Computed values

| formula | symmetry | theory | remark | result |
|---|---|---|---|---|
| tetragonal LaTeI | P4/nmm | DFT (PBEsol) | - | cell volume 198.1 Å³; number of formula units Z 2 |
| Li3Mg4Ni | P4/mmm | DFT (r2SCAN) | - | volume of the unit cell (Z = 1) 148.7 Å³ |
| Nb2ZrTiSi4 | Pm | DFT (r2SCAN) | - | unit-cell volume (8 atoms) 125.8 Å³; volume per atom 15.72 Å³ |
| rhombohedral TiNi | R-3m | PET-OMat-S (machine-learned potential) | doubtful: it relaxed to a cell whose proportions differ from the given one's by over 8% | cell volume (hexagonal axes) 82.70 Å³; number of formula units Z 3 |